Task: estimate the DFT-r2SCAN result for Ti2InN MAX phase.
Answer: volume 14.3 Å³/atom

Q: What does r2SCAN+U shifted to the HSE06 gap give for tetragonal SrCrO3 in P4/mbm?
A: The refractive index at long wavelengths is 2.60, the electronic permittivity is 6.75, the refractive index at 589 nm is 3.08, the onset of direct absorption at 1 per μm is 2.45 eV, the calculated onset above band gap is 0.35 eV and the onset of direct absorption at 10 per μm is 2.60 eV.

Q: What does r2SCAN + SOC give for orthorhombic CrIr2 in Pnma?
A: The magnetic anisotropy constant is 2.47 MJ/m³ and the magnetic anisotropy energy is 0.63 meV per magnetic atom.

Q: What does optB88-vdW give for TeCl4 in C2/c?
A: The calculated least direct gap is 2.92 eV.

Task: estimate the DFT-HSE06 result for tetragonal Al2TeS2 in I41md.
Answer: calculated least direct gap 3.63 eV, calculated band gap with spin-orbit coupling 3.44 eV and calculated least direct gap with spin-orbit coupling 3.47 eV

Task: estimate the DFT-r2SCAN result for rhombohedral CoAuTe2 in R-3m.
Answer: sizes of spin moments (with spin-orbit coupling, Co) 0.16 μB and net spin moment (with spin-orbit coupling) 0.09 μB per formula unit

Task: estimate the DFT-r2SCAN result for EuAsO2I in P21/m.
Answer: volume 22.2 Å³/atom

Task: estimate the r2SCAN + SOC result for orthorhombic K5CrO4F2 in Amm2.
Answer: spin magnetisation 0.05 T

Task: estimate the DFT-r2SCAN result for CaPd2Ga2 in I4/mmm.
Answer: states at the Fermi level per eV per atom of its element (Ca 3d) 0.35, states at the Fermi level per eV per atom of its element (Pd 4d) 0.26, states at the Fermi level per eV per atom of its element (Ga 4s) 0.045 and states at the Fermi level per eV per atom of its element (Ga 4p) 0.51

Task: estimate the r2SCAN+rVV10 result for AuSnSe in Pnma.
Answer: states at Fermi level with spin-orbit coupling 0.30 per eV per atom

Task: estimate the r2SCAN+rVV10 result for monoclinic CrHfTe4 in P2/m.
Answer: elastic constant (C44) 12.5 GPa, elastic constant (C55) 12.3 GPa, elastic constant (C66) 22.5 GPa, elastic constant (C15) -5.8 GPa, elastic constant (C25) 4.7 GPa and elastic constant (C35) 0.1 GPa

Q: What does HSE06 + SOC give for rhombohedral Ge3As2Se6 in R-3m?
A: The undoped carriers of each sign (300 K) is 1.5e+15 per cm³, the undoped carriers of each sign (600 K) is 5.7e+17 per cm³ and the undoped carriers of each sign (900 K) is 5.3e+18 per cm³.

Task: estimate the DFT (LDA) result for orthorhombic LaPtSi3 in Fmm2.
Answer: volume 17.8 Å³/atom

Q: What does DFT-r2SCAN give for orthorhombic SrLa3Al2 in Pmc21?
A: The interband ε2 (0.5 eV) is 47, the interband ε2 (0.75 eV) is 37, the interband ε2 (1 eV) is 38, the interband ε2 (1.25 eV) is 34, the interband ε2 (1.5 eV) is 31 and the interband ε2 (2 eV) is 21.

Task: estimate the DFT-r2SCAN result for monoclinic Ca3Y2TaN6 in C2/m.
Answer: resistivity times mean free path along worst axis 25.7 ×10⁻¹⁶ Ω m² and spin polarisation of current -24 %

Q: What does optB88-vdW give for a neutral Al vacancy (next to 2 N) in Ga3Al3NAs5 in Pm (24-atom cell)?
A: The density of states within about 0.4 eV of the Fermi level is 0.249 states/eV per atom.

Q: What does DFT-r2SCAN give for tetragonal W5RhIr4 in P4/mmm?
A: The reflectance (450 nm) is 59 %, the reflectance (550 nm) is 58 %, the reflectance (633 nm) is 59 % and the reflectance (650 nm) is 59 %.

Task: estimate the DFT-r2SCAN result for rhombohedral Ni3AuSi6 in R-3m.
Answer: electrons per atom (filled shells, Ni 3d) 8.9, band centre from the Fermi level (filled shells, Ni 3d) -3.75 eV, electrons per atom (filled shells, Au 5d) 9.5, band centre from the Fermi level (filled shells, Au 5d) -5.53 eV, electrons per atom (filled shells, Si 3p) 2.9 and band centre from the Fermi level (filled shells, Si 3p) -5.04 eV

Q: What does r2SCAN+rVV10 give for monoclinic Cs2SrSn2Se4 in C2/m?
A: The electron density of states mass is 0.73 m_e, the effective density of conduction states at 300 K is 1.6e+19 per cm³, the distance to the next conduction band is 0.76 eV, the hole mass is 0.65 m_e, the hole density of states mass is 2.3 m_e and the effective density of valence states at 300 K is 8.9e+19 per cm³.

Task: estimate the revM06 result for Rb2GeSeTe in P21/m.
Answer: calculated smallest direct gap 2.968 eV

Task: estimate the r2SCAN+rVV10 result for P63/mmc Ti(0001) on Pm-3m CsBr(110) (remark: this method failed a lab check: work of separation).
Answer: work of separation 0.648 J/m²

Task: estimate the Stillinger-Weber (force field) result for rhombohedral ordered CdS0.25Te0.75 in R3m.
Answer: shear modulus (Hill average) 23.10 GPa, Young's modulus (Hill average) 59.47 GPa, elastic constant C11 79.48 GPa, elastic constant C12 31.54 GPa, elastic constant C13 28.54 GPa and elastic constant C33 83.55 GPa

Task: estimate the HSE06+D3 result for orthorhombic InClF2 in Cmcm.
Answer: net moment 0.00 μB/atom

Task: estimate the DFT-r2SCAN result for BaPa2N4 in Fd-3m.
Answer: electrons per atom (filled shells, Ba 5p) 5.9, band centre from the valence band top (filled shells, Ba 5p) -11.37 eV, electrons per atom (filled shells, Pa 6d) 2.0, band centre from the valence band top (filled shells, Pa 6d) -2.20 eV, electrons per atom (filled shells, Pa 5f) 1.6 and band centre from the valence band top (filled shells, Pa 5f) -0.86 eV